Simulation summary

compound & space group & theory & result \\
\hline
GdPd & Cmcm & MACE-MPA-0 (a learned potential that was trained on PBE), at its own relaxed structure and not DFT's & volume of the unit cell 187.8 Å³; number of formula units Z 4; volume per atom 23.47 Å³ \\
TaMoN$_2$ & P2 & r2SCAN & volume of the unit cell (4 atoms) 41.74 Å³ \\
wurtzite GaAs & - & GFN1-xTB (tight binding) & cell volume (4 atoms) 96.31 Å³ \\
cubic Hf3N4 & I-43d & rev-vdW-DF2 & unit cell volume (Z = 4) 299.0 Å³ \\
Ho$_3$AlC$_3$ & Pnma & r2SCAN & volume of the conventional unit cell (Z = 4) 427.8 Å³ \\
Mg$_2$Pt$_3$O$_8$ & C2/m & r2SCAN & volume of the conventional unit cell (26 atoms) 302.4 Å³ \\
In$_3$Al$_3$N$_5$P & P3m1 & r2SCAN & unit cell volume (12 atoms) 169.9 Å³; volume per atom 14.16 Å³ \\
AcTh2GeN5 & I4/mcm & r2SCAN & unit cell volume (36 atoms) 544.3 Å³ \\